First-principles data

r2SCAN+rVV10 run on SnHo4Te3 (No. 139) finished: volume per atom = 29 Å³ per atom
r2SCAN with HSE06 band edges run on Ba2VN3 (Cmce), Ba vacancy, site 8f at 0 0.06 0.15, in the growth that favours it most (remark: further charges may be stable) finished: defect formation energy ΔHD,q (q = -1, EF = EV) = 4.01 eV, defect formation energy ΔHD,q (q = -2, EF = EV) = 4.54 eV